Computed values

monoclinic VSbS₄ (C2/m, monoclinic) was studied in r²SCAN+rVV10, where its abs(m_spin) on V (SOC) equals 1.48 μB.
tetragonal Fr₄OsO₄ (I4/m, tetragonal) was studied in r²SCAN+rVV10, where its abs(m_spin) on Os (SOC) equals 0.79 μB.
Within r2SCAN, AgBi2IrO8 (Cmmm) is found to have an abs(m_spin) on Ir (SOC) of 0.60 μB.
Within r²SCAN+U, monoclinic LaAc₃Cr₄O₁₂ (Pm, monoclinic) is found to have an abs(m_spin) on Cr (SOC) of 2.36 μB.
CrPoCl (Pmmn) was studied in r²SCAN+rVV10, where its abs(m_spin) on Cr (SOC) equals 3.20 μB.
trigonal TlGd(SeO₄)₂ (P3̄m1, trigonal) was studied in r2SCAN, where its abs(m_spin) on Gd (SOC) equals 6.82 μB and its net spin magnetic moment including spin–orbit interaction equals 6.97 μB per formula unit.
cubic K₂NpPuO₆ (Fm3̄m, cubic) was studied in r2SCAN, where its abs(m_spin) on Np (SOC) equals 0.99 μB and its abs(m_spin) on Pu (SOC) equals 3.28 μB.
Within r2SCAN, tetragonal FeNiSn₄ (P4/mcc, tetragonal) is found to have an abs(m_spin) on Fe (SOC) of 2.52 μB and a net spin magnetic moment including spin–orbit interaction of 2.16 μB per formula unit.
trigonal NaTlWF₆ (P3̄1c, trigonal) was studied in r²SCAN+U, where its abs(m_spin) on W (SOC) equals 0.92 μB and its net spin magnetic moment including spin–orbit interaction equals 1.92 μB per formula unit.
Within r2SCAN, tetragonal Ba₂Pb₂Cu₂TaO₈Cl (P4/mmm, tetragonal) is found to have an abs(m_spin) on Cu (SOC) of 0.53 μB.
RbYbCoO3 (Cmcm) was studied in r²SCAN+U, where its abs(m_spin) on Yb (SOC) equals 0.81 μB and its abs(m_spin) on Co (SOC) equals 2.38 μB.
tetragonal Hf₂FeCo (P4/mmm, tetragonal) was studied in r2SCAN, where its abs(m_spin) on Hf (SOC) equals 0.27 μB, its abs(m_spin) on Fe (SOC) equals 1.20 μB, its abs(m_spin) on Co (SOC) equals 1.28 μB and its net spin magnetic moment including spin–orbit interaction equals 1.20 μB per formula unit.